First-principles data

Mn3Co3Si2 (No. 160) by r²SCAN → reflectance (450 nm) 46 %, reflectance (550 nm) 53 %, reflectance (633 nm) 48 %, reflectance (650 nm) 49 %
Mg4PdGa (No. 15) by r²SCAN → reflectance (450 nm) 73 %, reflectance (550 nm) 72 %, reflectance (633 nm) 74 %, reflectance (650 nm) 74 %
Y6Sb2AsSe3 (No. 12) by r2SCAN+rVV10 → reflectance (450 nm) 30 %, reflectance (550 nm) 25 %, reflectance (633 nm) 20 %, reflectance (650 nm) 19 %
La3Pd2Au9 (No. 71) by r²SCAN → reflectance (450 nm) 46 %, reflectance (550 nm) 48 %, reflectance (633 nm) 50 %, reflectance (650 nm) 50 %
ZrFe4Ir (F-43m) by r²SCAN → reflectance (450 nm) 54 %, reflectance (550 nm) 58 %, reflectance (633 nm) 61 %, reflectance (650 nm) 62 %
Ti4TaGe3 (No. 140) by r²SCAN → reflectance (450 nm) 48 %, reflectance (550 nm) 46 %, reflectance (633 nm) 47 %, reflectance (650 nm) 48 %
YScPtAu (No. 216) by r²SCAN → reflectance (450 nm) 24 %, reflectance (550 nm) 41 %, reflectance (633 nm) 54 %, reflectance (650 nm) 57 %
Ta2MnFeIr2Zn2 (P-4m2) by r²SCAN → reflectance (450 nm) 48 %, reflectance (550 nm) 48 %, reflectance (633 nm) 47 %, reflectance (650 nm) 48 %
Sc3Ag4Ge4 (No. 71) by r²SCAN → reflectance (450 nm) 53 %, reflectance (550 nm) 52 %, reflectance (633 nm) 53 %, reflectance (650 nm) 52 %
HfZrNiCu (Amm2) by r²SCAN → reflectance (450 nm) 46 %, reflectance (550 nm) 52 %, reflectance (633 nm) 56 %, reflectance (650 nm) 57 %
BaSrZnIn (No. 216) by r²SCAN → reflectance (450 nm) 63 %, reflectance (550 nm) 63 %, reflectance (633 nm) 59 %, reflectance (650 nm) 59 %
Ir5Zn2GaB2 (No. 127) by r²SCAN → reflectance (450 nm) 43 %, reflectance (550 nm) 44 %, reflectance (633 nm) 48 %, reflectance (650 nm) 49 %
LaMg4Ni2 (No. 136) by r²SCAN → reflectance (450 nm) 66 %, reflectance (550 nm) 61 %, reflectance (633 nm) 63 %, reflectance (650 nm) 65 %
YPt3Ga2 (No. 194) by r²SCAN → reflectance (450 nm) 38 %, reflectance (550 nm) 40 %, reflectance (633 nm) 51 %, reflectance (650 nm) 55 %
YInSn2 (No. 123) by r²SCAN → reflectance (450 nm) 68 %, reflectance (550 nm) 71 %, reflectance (633 nm) 73 %, reflectance (650 nm) 74 %
Ca2Y2Rh3 (No. 166) by r²SCAN → reflectance (450 nm) 40 %, reflectance (550 nm) 51 %, reflectance (633 nm) 58 %, reflectance (650 nm) 59 %